First-principles data

AgGa2O2(AsO4) [C2/c] / DFT-r2SCAN / nearest neighbours (As–O) 1.68 Å / nearest neighbours (Ga–O) 1.85 Å / nearest neighbours (Ag–O) 2.36 Å
Ag2CuPdCl6 [P1] / r2SCAN+rVV10 shifted to the HSE06 gap / calculated onset above band gap 0.01 eV / onset of direct absorption at 10 per μm 1.89 eV / direct absorption at 589 nm 6.9 per μm / efficiency of an ideal solar cell 0.5 μm thick by direct absorption 26.4 %
Ag3 Al4 Ba2 Ge1 [P$\bar{4}$m2] / DFT-r2SCAN / nearest neighbours (Ag–Al) 2.69 Å / nearest neighbours (Al–Ge) 2.69 Å / nearest neighbours (Ba–Al) 3.51 Å
Ru1 Ta1 W4 [Cmm2] / DFT-r2SCAN / density of states within about 0.2 eV of the Fermi level 0.779 states/eV per atom / Drude plasma energy (mean over directions) 5.054 eV / resistivity times mean free path, ρλ (mean over directions) 10.57 10⁻¹⁶ Ω m²
Hf2 Pd1 Zn2 [P4/mbm] / DFT-r2SCAN (remark: elastically unstable) / density 11.5 g/cm³
Na1 P2 Rb1 Zn2 [P$\bar{3}$m1] / SevenNet-0 (machine-learned potential) / elastic constant C44 11.73 GPa / Poisson's ratio (Hill average) 0.290 / longitudinal speed of sound in a polycrystal 4.162 km/s / transverse speed of sound in a polycrystal 2.264 km/s / elastic Debye temperature 261.2 K
Cu2HfSeTe2 [No. 12], Er on the Cu site, 4i site at (0.05, 0, 0.16), under the growth conditions most favorable for the defect / r2SCAN with HSE06 band edges (remark: further charges may be stable) / formation energy with Fermi level in mid gap 2.24 eV
Hf1 S4 Sc2 [Cmmm] / DFT-r2SCAN / permittivity at 633 nm (ε1) 0.11 / permittivity at 633 nm (ε2) 1.9
Mn1 Zr3 [Cmcm] / DFT-r2SCAN (remark: With all its spins parallel, the crystal lies 7.5 meV per spin above this order in r2SCAN, which is far less than in the model. So its spins don't follow the model, and none of these values can be relied on) / mean spins with what they induce (Mn) 2.66 μB
Ge4 Ir4 La1 Sr1 [P4/mmm] / DFT-r2SCAN / states at Fermi level with spin-orbit coupling 0.40 per eV per atom
C$_{4}$H$_{16}$I$_{4}$N$_{2}$O$_{2}$Sn [P2$_{1}$/c] / r2SCAN+rVV10 / mean Bader basin volume (N) 12.8 Å³ / mean Bader basin volume (H) 4.7 Å³ / mean Bader basin volume (Sn) 25.0 Å³ / mean Bader basin volume (C) 7.7 Å³ / mean Bader basin volume (O) 16.3 Å³ / mean Bader basin volume (I) 49.6 Å³
SrFeRuGe2 [I-4m2] / DFT-r2SCAN / colour CIELAB (L*) 74 / colour CIELAB (a*) -3 / colour CIELAB (b*) 1 / colour CIELAB (C*) 3
Pd1 Ti1 Zr1 [P4/mmm] / DFT-PBEsol / energy of formation -0.46 eV/atom
As1 P1 Si1 Zn1 [I2$_{1}$2$_{1}$2$_{1}$] / DFT-r2SCAN / shear modulus 53.8 GPa / Young's modulus 133 GPa / Poisson ratio 0.24 / density 4.11 g/cm³ / hydrostatic bulk modulus 84.8 GPa / universal anisotropy index 0.49
NaC3O3 [Fddd] / DFT-r2SCAN / electron density of states mass 3.3 m_e / effective density of conduction states at 300 K 1.5e+20 per cm³ / distance to the next conduction band 0.00 eV / hole mass 2.1 m_e / hole density of states mass 2.9 m_e / effective density of valence states at 300 K 1.2e+20 per cm³
Ba1 O4 Tl2 [Cmcm], +0.5% [001] uniaxial strain / PET-OMAD-S (machine-learned potential) / volume 15.6 Å³/atom